Calculations on mobile holes (h⁺) in AgBHg2Se4 (I-4, #82) with r2SCAN + spin-orbit coupling (remark: The undoped crystal's own electrons and holes change the coefficient by 10 μV/K or more up to 10¹⁸ per cm³ at 300 K, up to 10¹⁹ at 600 K and up to 10²⁰ at 900 K, and the second set's often at heavier doping and lower temperature too. Those values, of which some even have their sign reversed, hang on the gap, and on giving electrons and holes the same relaxation time. r2SCAN usually makes a gap too narrow. HSE06 gives these bands a gap of 0.59 eV) yield a largest ratio of power factor to scattering time at 300 K of 20 ×10¹⁰ W/(m K² s), a largest ratio of power factor to scattering time at 600 K of 50 ×10¹⁰ W/(m K² s) and a largest ratio of power factor to scattering time at 900 K of 67 ×10¹⁰ W/(m K² s).